Simulation summary

Formula	Space group	Theory	Magnetic moment per formula unit [μB]
ZrCo2Be	Fm-3m	GGA-PBE	0.00